Computed values

| formula | space group | system | method | remark | workfunction [eV] |
|---|---|---|---|---|---|
| Ca2RhPtZn | Imm2 | (1 1 0) surface plane, top layer Zn, then Ca | r2SCAN meta-GGA | - | 3.44 |
| TiV | P4/nmm | (0 0 1) surface plane, 19.3 Å thick layer | DFT (PBEsol) | - | 3.55 |
| USbAs | P4/nmm | (001) surface | r2SCAN+rVV10 | - | 4.89 |
| Sc3Pd7 | C2/m | (100) surface, 7.0 Å film | r2SCAN meta-GGA | - | 3.64 |
| SrMgSn | Pnma | (0 1 0) surface plane, 7.3 Å thick layer | DFT (PBEsol) | - | 3.64 |
| Ca3ZnC | Pm-3m | (1 1 1) surface plane | r2SCAN meta-GGA | - | 3.04 |
| antiperovskite Mn3NiN | Pm-3m | (111) surface, ending in Mn3Ni over N | r2SCAN meta-GGA | - | 4.50 |
| Heusler ScPd2Sn | Fm-3m | (1 0 0) surface plane, top layer half a layer of Pd, then ScSn | r2SCAN meta-GGA | - | 4.23 |
| MgRhPdZn | F-43m | (1 1 0) surface plane, 6.4 Å thick layer | HSE06 hybrid DFT | doubtful | 4.35 |
| Zr4Cu3 | I4/mmm | (100) surface | r2SCAN meta-GGA | - | 3.93 |
| Ag4Zn3Al2 | P-1 | (0 1 0) surface plane | r2SCAN meta-GGA | - | 4.31 |
| HfSnSe2Te2 | C2/m | (1 0 0) surface plane, 12.5 Å thick layer | TM | - | 5.41 |